Computed values

With r2SCAN, we obtain for Nb₂V₄Si₃C₃ (C2/c, monoclinic) a resistivity times mean free path along worst axis of 26.2 ×10⁻¹⁶ Ω m². With HSE06, we obtain for HfNi₂B₂ (I4/mmm, tetragonal) a calculated band gap of 0.00 eV.